{"compound": "Ti6Fe7Al16", "space_group": "Fm-3m", "method": "DFT-r2SCAN", "principal component of the electric field gradient at the titanium site [×10²¹ V/m²]": 3.91, "EFG asymmetry (Ti)": 0.00, "absolute value of eQV_zz/h at the titanium nucleus [MHz]": 23.3, "highest ν_NQR(Ti) [MHz]": 5.00}
{"compound": "VW2Mo", "space_group": "P4/mmm", "method": "DFT-r2SCAN", "principal component of the electric field gradient at the vanadium site [×10²¹ V/m²]": -0.23, "EFG asymmetry (V)": 0.00, "absolute value of eQV_zz/h at the vanadium nucleus [MHz]": 0.285, "highest ν_NQR(V) [MHz]": 0.061, "principal component of the electric field gradient at the tungsten site [×10²¹ V/m²]": -2.00, "EFG asymmetry (W)": 0.66}
{"compound": "BaCdCl4", "space_group": "P4/nbm", "method": "r2SCAN+rVV10", "principal component of the electric field gradient at the chlorine site [×10²¹ V/m²]": 9.14, "EFG asymmetry (Cl)": 0.40, "absolute value of eQV_zz/h at the chlorine nucleus [MHz]": 18.1, "highest ν_NQR(Cl) [MHz]": 9.27}
{"compound": "In2USnBr8", "space_group": "P-1", "method": "r2SCAN+U", "principal component of the electric field gradient at the indium site [×10²¹ V/m²]": 6.25, "EFG asymmetry (In)": 0.71, "absolute value of eQV_zz/h at the indium nucleus [MHz]": 117, "highest ν_NQR(In) [MHz]": 18.6, "principal component of the electric field gradient at the tin site [×10²¹ V/m²]": -7.87, "EFG asymmetry (Sn)": 0.40}